Simulation summary

Calculations on VAu [Pmma] with PET-MAD-S 1.6 (machine-learned potential) yield a lowest optical phonon at the zone centre (negative if imaginary) of 75.96 cm⁻¹.

With CHGNet 0.3.0 (machine-learned potential), we obtain for Ta2Co3Cu [R-3m] (+4.5% [0001]/[1-100] shear strain) a lowest optical phonon at the zone centre (negative if imaginary) of -77.92 cm⁻¹.

Calculations on Ti2In [Cmcm] (ε_biax = -0.75% in the (001) plane) with PET-OMat-S (machine-learned potential) yield a lowest optical phonon at the zone centre (negative if imaginary) of 21.01 cm⁻¹.

Calculations on PtCo5Ni4 [P3m1] with SevenNet-0 (machine-learned potential) yield a lowest optical phonon at the zone centre (negative if imaginary) of 34.91 cm⁻¹.

With PBEsol, we obtain for Bi12SnO20 [I23] a lowest optical phonon at the zone centre (negative if imaginary) of 47.15 cm⁻¹, a mean electronic relative permittivity of 6.539, a long-wavelength refractive index (mean over directions) of 2.557 and a birefringence (extraordinary less ordinary index) of 0.000.

With HSE06+D3(BJ), we obtain for ScSbS2F2 [Pmn2_1] a lowest optical phonon at the zone centre (negative if imaginary) of 35.53 cm⁻¹.

With LDA, we obtain for Ca3Se2Te [P-3m1] a lowest optical phonon at the zone centre (negative if imaginary) of 86.75 cm⁻¹.

With r2SCAN, we obtain for Cu3Ag [Cmmm] a lowest optical phonon at the zone centre (negative if imaginary) of 68.37 cm⁻¹.

Calculations on Zn2SiO4 phase III (ε_biax = -1% in the (010) plane) with r2SCAN yield a lowest optical phonon at the zone centre (negative if imaginary) of 67.84 cm⁻¹, a mean electronic relative permittivity of 3.011 and a long-wavelength refractive index (mean over directions) of 1.735. Experimentally, unstrained Zn2SiO4 (willemite, R-3) has a refractive index of 1.7 (single crystal, at 589 nm, single value for birefringent crystal).

With PBEsol, we obtain for Ca2AuAl7 [P4mm] a lowest optical phonon at the zone centre (negative if imaginary) of 74.70 cm⁻¹, a resistivity from phonons at 300 K (in the basal plane) of 10.21 μΩ cm, a resistivity from phonons at 300 K (along c) of 106.5 μΩ cm, an electron-phonon coupling constant λ of 0.227 and an electrons' mean free path at 300 K of 16.56 nm.

With PET-MAD-S 1.6 (machine-learned potential), we obtain for ordered ZnGeP1.5Sb0.5 [C2] (-3.6% [010] uniaxial strain) a lowest optical phonon at the zone centre (negative if imaginary) of 81.39 cm⁻¹.

With PET-MAD-S 1.6 (machine-learned potential), we obtain for CaInSiH [P3m1] a lowest optical phonon at the zone centre (negative if imaginary) of 126.7 cm⁻¹.

With optPBE-vdW, we obtain for zincblende GaAs [F-43m] (+6.75% [001]/[110] shear strain) a lowest optical phonon at the zone centre (negative if imaginary) of 238.0 cm⁻¹.

Calculations on Hf2NbNi4Ge4 [Immm] with MACE-MPA-0 (machine-learned potential) yield a lowest optical phonon at the zone centre (negative if imaginary) of 74.59 cm⁻¹.

Calculations on Pd3In [Fm-3m] with PBEsol yield a lowest optical phonon at the zone centre (negative if imaginary) of 130.5 cm⁻¹.

With r2SCAN, we obtain for Sr2IrRhN2 [Pmmm] a lowest optical phonon at the zone centre (negative if imaginary) of 69.46 cm⁻¹.

Calculations on Ga2Al2As3Bi [Fmm2] with GFN1-xTB (tight binding) yield a lowest optical phonon at the zone centre (negative if imaginary) of 33.61 cm⁻¹.

With PBEsol, we obtain for In2GaPAs2 [Imm2] a lowest optical phonon at the zone centre (negative if imaginary) of 51.48 cm⁻¹, a mean lattice thermal conductivity at 300 K of 18.10 W/(m K) and a mean lattice thermal conductivity at 300 K with a single isotope of each element of 18.17 W/(m K).

With SevenNet-0 (machine-learned potential), we obtain for Sc4P3Se [I4/mmm] a lowest optical phonon at the zone centre (negative if imaginary) of 108.6 cm⁻¹.

With r2SCAN, we obtain for HfFeIrIn [F-43m] (+1.2% biaxial strain in the (110) plane) a lowest optical phonon at the zone centre (negative if imaginary) of 153.6 cm⁻¹.

Calculations on SnGeSi4 [P3m1] (at 2 GPa) with PBEsol yield a lowest optical phonon at the zone centre (negative if imaginary) of 54.76 cm⁻¹, a mean lattice thermal conductivity at 300 K of 38.46 W/(m K), a lattice thermal conductivity across the c axis at 300 K of 43.78 W/(m K), a lattice thermal conductivity along the c axis at 300 K of 27.81 W/(m K) and a mean lattice thermal conductivity at 300 K with a single isotope of each element of 43.75 W/(m K).

Calculations on CaYCuGa [F-43m] with WC yield a lowest optical phonon at the zone centre (negative if imaginary) of 76.72 cm⁻¹.

With r2SCAN, we obtain for epsilon-In2S3 (+1% biaxial strain in (10-10), no Poisson relaxation) a lowest optical phonon at the zone centre (negative if imaginary) of 63.54 cm⁻¹.

With HSE06+D3(BJ), we obtain for C2H12F6N6Ti [C2/m] a lowest optical phonon at the zone centre (negative if imaginary) of 51.34 cm⁻¹.